With r2SCAN with spin–orbit coupling, we obtain for Ti3 V2 Zn1 in #123 an orbital moment μL of V for spins parallel to the c axis of -0.022 μB and an orbital moment per V atom (M ∥ a) of -0.021 μB.
With r2SCAN with spin–orbit coupling, we obtain for Ni2VS4 in Imma an orbital moment μL of V for spins parallel to the c axis of -0.019 μB and an orbital moment per V atom (M ∥ a) of -0.024 μB.
With r2SCAN with spin–orbit coupling, we obtain for CrFe4 in Fmmm an orbital moment per Cr atom (M ∥ a) of -0.011 μB.
With r2SCAN with spin–orbit coupling, we obtain for C₁₈H₁₂Br₂MnN₆ in #2 a Mn orbital magnetic moment (spin quantization axis along [−0.87 1 0.37]) of 0.008 μB and a Mn orbital magnetic moment (spin quantization axis along [1 0.70 0.35]) of 0.004 μB.
Calculations on Al1 Cr1 Mo1 O6 in #102 with r2SCAN with spin–orbit coupling yield an orbital moment μL of Cr for spins parallel to the c axis of -0.027 μB, an orbital moment μL of Mo for spins parallel to the c axis of -0.002 μB, an orbital moment per Cr atom (M ∥ a) of -0.027 μB and an orbital moment per Mo atom (M ∥ a) of -0.003 μB.
With r2SCAN with spin–orbit coupling, we obtain for Co1 Fe3 in #12 an orbital magnetic moment of cobalt with spins along the b axis of 0.067 μB.
With r2SCAN with spin–orbit coupling, we obtain for Co1 Rh2 Ti3 in #123 an orbital moment μL of Co for spins parallel to the c axis of 0.044 μB, an orbital moment μL of Rh for spins parallel to the c axis of 0.001 μB, an orbital moment per Co atom (M ∥ a) of 0.043 μB and an orbital moment per Rh atom (M ∥ a) of 0.004 μB.
With r2SCAN with spin–orbit coupling, we obtain for Co1 Cu1 Y2 in #11 an orbital magnetic moment of cobalt with spins along the b axis of 0.063 μB and an orbital magnetic moment of copper with spins along the b axis of 0.002 μB.
Calculations on TiRhIr2Al4 in R-3m with r2SCAN with spin–orbit coupling yield an orbital moment per Ir atom (M ∥ a) of 0.001 μB.
With r2SCAN with spin–orbit coupling, we obtain for Mn5 Nb1 Ti4 in #123 an orbital moment μL of Nb for spins parallel to the c axis of -0.007 μB and an orbital moment per Nb atom (M ∥ a) of -0.006 μB.
With r2SCAN with spin–orbit coupling, we obtain for Al4 Mn3 Ni1 in #47 an orbital magnetic moment of nickel with spins along the b axis of 0.026 μB.
With r2SCAN with spin–orbit coupling, we obtain for Co2 Ga2 V3 in #166 an orbital moment μL of Co for spins parallel to the c axis of 0.023 μB and an orbital moment per Co atom (M ∥ a) of 0.024 μB.
With r2SCAN with spin–orbit coupling, we obtain for Al2 Fe9 V1 in #123 an orbital moment μL of V for spins parallel to the c axis of -0.040 μB and an orbital moment per V atom (M ∥ a) of -0.041 μB.
Calculations on Co1 Mn8 in #139 with r2SCAN with spin–orbit coupling yield an orbital moment μL of Co for spins parallel to the c axis of 0.049 μB and an orbital moment per Co atom (M ∥ a) of 0.049 μB.
Calculations on Ni1 Pt1 Rh2 in #123 with r2SCAN with spin–orbit coupling yield an orbital moment μL of Pt for spins parallel to the c axis of 0.060 μB.
Calculations on cubic Laves phase HfFe₂ with r2SCAN with spin–orbit coupling yield an orbital moment per Hf atom (M ∥ a) of -0.034 μB and an orbital moment per Fe atom (M ∥ a) of 0.046 μB.
Calculations on Cu1 Ni15 Sn4 in #123 with r2SCAN with spin–orbit coupling yield an orbital moment μL of Cu for spins parallel to the c axis of 0.004 μB and an orbital moment per Cu atom (M ∥ a) of 0.003 μB.
With r2SCAN with spin–orbit coupling, we obtain for Cs2InCrF6 in Fm-3m an orbital magnetic moment of chromium with spins along [1 1 −1] of -0.026 μB and an orbital magnetic moment of chromium with spins along [1 −1 0] of -0.026 μB.
Calculations on Nb2CoAu in P4/mmm with r2SCAN with spin–orbit coupling yield an orbital moment μL of Co for spins parallel to the c axis of 0.062 μB and an orbital moment per Co atom (M ∥ a) of 0.054 μB.
Calculations on C1 Sn1 V2 in #166 with r2SCAN with spin–orbit coupling yield an orbital moment μL of V for spins parallel to the c axis of -0.008 μB and an orbital magnetic moment of vanadium with spins along [110] of -0.012 μB.
With r2SCAN with spin–orbit coupling, we obtain for Cr4 Mn1 Nb5 in #123 an orbital moment μL of Mn for spins parallel to the c axis of 0.007 μB.